First-principles data

When Y₈AsTe₃S₃ (R3̄m, #166) is calculated with r²SCAN+rVV10, the computed electronic band gap is 0.00 eV. We ran r2SCAN meta-GGA on WMo₆ (I4/mmm, #139) and found that its interband part of Im ε(ω) at a photon energy of 0.5 eV is 17, its interband part of Im ε(ω) at a photon energy of 0.75 eV is 20, its interband part of Im ε(ω) at a photon energy of 1 eV is 20, its interband part of Im ε(ω) at a photon energy of 1.25 eV is 19, its interband part of Im ε(ω) at a photon energy of 1.5 eV is 21 and its interband part of Im ε(ω) at a photon energy of 2 eV is 30. We ran r2SCAN meta-GGA on BaIr₂Ga₉ (P6/mmm, #191) and found that its Ba 5d PDOS at E_F (states/eV/Ba atom) is 0.17, its Ir 5d PDOS at E_F (states/eV/Ir atom) is 0.13, its Ga 4s PDOS at E_F (states/eV/Ga atom) is 0.020 and its Ga 4p PDOS at E_F (states/eV/Ga atom) is 0.12. We ran r2SCAN meta-GGA on La₄CeN₅ (I4, #79) and found that its intraband plasma frequency is 2.38 eV, its rms Fermi velocity ⟨v_F²⟩^(1/2) is 3.56 ×10⁵ m/s, its λ × ρ_0 is 31.6 ×10⁻¹⁶ Ω m², its minimum unscreened plasma frequency is 2.22 eV, its highest plasma frequency ω_p in any direction is 2.67 eV and its resistivity scaling figure of merit ρλ for the best axis is 25.6 ×10⁻¹⁶ Ω m². We ran r²SCAN with spin–orbit coupling on holes in Ba2MgBi2 (Ibam) (remark: The undoped crystal's own electrons and holes change the coefficient by 10 μV/K or more up to 10¹⁸ per cm³ at 600 K and up to 10¹⁹ at 900 K, and the second set's often at heavier doping and lower temperature too. Those values hang on the gap, and on giving electrons and holes the same relaxation time. r2SCAN usually makes a gap too narrow. HSE06 gives these bands a gap of 0.51 eV) and found that its Seebeck coefficient (1e+18 cm⁻³ doping, 600 K) is 242 μV K⁻¹, its Seebeck coefficient (1e+19 cm⁻³ doping, 600 K) is 357 μV K⁻¹, its Seebeck coefficient (1e+20 cm⁻³ doping, 600 K) is 191 μV K⁻¹ and its Seebeck coefficient (1e+21 cm⁻³ doping, 600 K) is 64 μV K⁻¹. We ran r2SCAN meta-GGA on CaAu₂Al₃ (C2/m, #12) and found that its spectral extent of optical hyperbolicity is 0.00 eV and its ⟨ε_2^inter⟩ (800–2500 nm) is 35. When BaCa₃MgTe₅ (Cm, #8) is calculated with HSE06 hybrid DFT (remark: doubtful: it includes the strain energy of another functional's geometry), the formation energy per atom is -1.66 eV/atom. When NiCr₃(PO₄)₆ (P1, #1) is calculated with r²SCAN+U, the nickel site moment is 1.00 μ_B. When ThSi2-type BaGe₂ is calculated with BLYP, the computed electronic band gap is 0.00 eV. When BaGe2 (orthorhombic, Pnma) is measured, the band gap is 1.0 eV. We ran HSE06 hybrid DFT on double perovskite La₂MnTiO₆ (temperature: 300) and found that its four-phonon scattering fraction for heat-carrying phonons at 300 K (BTE, HSE06) is 6.0 % and its phonon mean free path at 50% cumulative lattice thermal conductivity at 300 K (BTE, HSE06) is 40.8 nm. We ran r²SCAN+U on BiUVO6 (P-31c) and found that its hull distance is 108 meV per atom and its ρ_calc is 7.85 g cm⁻³. We ran r²SCAN+U on NiScTeO₆ (P4₂nm, #102) and found that its average on-site force constant of Ni is 304 N/m, its average on-site force constant of Sc is 246 N/m, its average on-site force constant of Te is 635 N/m and its average on-site force constant of O is 227 N/m. When WO₂F (C2/c, #15) is calculated with r²SCAN+U, the m_e* (DOS) is 1.4 m_e, the effective conduction band density of states (300 K) is 4.1e+19 cm⁻³, the energy separation to the next conduction band of the same spin is 0.66 eV, the hole mass is 0.62 m_e, the density-of-states mass m_d* for holes is 11 m_e and the N_v at 300 K is 8.9e+20 cm⁻³. When Cs₂PdO₂ (Immm, #71) is calculated with BEEF-vdW, the bulk modulus K is 44 GPa. We ran r2SCAN meta-GGA on Gd₅O₄(SeO₃)₂Br₃ (C2/m, #12) (300 K) and found that its phonon frequency below which 50% of the heat is carried is 47 1/cm and its phonon frequency below which 90% of the heat is carried is 432 1/cm. When As₂O₃ (C2, #5) is calculated with r²SCAN+rVV10, the electron effective mass m_e* along the b direction is 0.68 m_e, the electron mass 9° off the c-axis is 1.4 m_e and the electron eff. mass (9° off the (100) normal) is 3.4 m_e. When Co migration by the interstitial mechanism in GaAs (zinc-blende, charge +1, unpaired electrons: 2) is calculated with RPA+ on HSE06's orbitals (remark: The search reached its limit of time before it had tried every likely hop, so a lower path is likelier than usual), the migration energy for three-dimensional diffusion is 0.58 eV. We ran r2SCAN meta-GGA on GaSbO₄ (P2₁/c, #14) and found that its mean Bader charge on gallium atoms is 2.06 e, its mean Bader charge on antimony atoms is 3.12 e and its mean Bader charge on oxygen atoms is -1.29 e. When C₉H₁₃NO₂S (P2₁, #4) is calculated with r²SCAN+rVV10, the mean Bader charge on carbon atoms is -0.01 e, the mean Bader charge on hydrogen atoms is 0.09 e, the mean Bader charge on oxygen atoms is -1.40 e, the mean Bader charge on nitrogen atoms is -1.44 e and the mean Bader charge on sulfur atoms is 3.16 e. When Y₂MnNi₂ (Immm, #71) is calculated with r2SCAN meta-GGA, the EFG V_zz (Y) is 3.31 ×10²¹ V/m², the η_Q(Y) is 0.53, the EFG V_zz (Mn) is 7.66 ×10²¹ V/m², the η_Q(Mn) is 0.36, the absolute value of eQV_zz/h at the manganese nucleus is 61.1 MHz and the frequency of the uppermost Mn NQR line is 17.9 MHz. We ran r2SCAN meta-GGA on Sc₆Ge₂BiSe₃ (C2/m, #12) and found that its EFG V_zz (Ge) is -0.83 ×10²¹ V/m², its η_Q(Ge) is 0.32, its absolute value of eQV_zz/h at the germanium nucleus is 3.93 MHz, its frequency of the uppermost Ge NQR line is 0.650 MHz, its EFG V_zz (Bi) is 3.08 ×10²¹ V/m² and its η_Q(Bi) is 0.79. When C replacing O in Ag₂GeO₃ (P2₁2₁2₁, #19) (Wyckoff 4a, (x, y, z) = (0.19, 0.64, 0.71), μ_i fixed by the compound's decomposition products) is calculated with r²SCAN with HSE06 band edges, the E_f(q = +2, E_F = E_VBM) is 7.70 eV, the E_f(q = +1, E_F = E_VBM) is 8.12 eV, the E_f(q = 0, E_F = E_VBM) is 8.82 eV, the E_f(q = -1, E_F = E_VBM) is 10.22 eV and the E_f(q = -2, E_F = E_VBM) is 12.19 eV. We ran r2SCAN meta-GGA on Zn₂Ga₅ (C2/c, #15) and found that its wavelength of the reflectance dip is 600 nm and its reflectivity at the dip is 81 %. When SrSbSe₂F (P4/nmm, #129) is calculated with r²SCAN with spin–orbit coupling (remark: The undoped crystal's own electrons and holes change the coefficient by 10 μV/K or more up to 10¹⁹ per cm³ at 300 K, up to 10¹⁹ at 600 K and up to 10²⁰ at 900 K, and the second set's often at heavier doping and lower temperature too. Those values, of which some even have their sign reversed, hang on the gap, and on giving electrons and holes the same relaxation time. r2SCAN usually makes a gap too narrow. HSE06 gives these bands a gap of 0.06 eV), the intrinsic conductivity normalised by the relaxation time τ at 300 K is 3.4 ×10¹⁸ per Ω m s, the intrinsic conductivity normalised by the relaxation time τ at 600 K is 8.1 ×10¹⁸ per Ω m s and the intrinsic conductivity normalised by the relaxation time τ at 900 K is 14 ×10¹⁸ per Ω m s.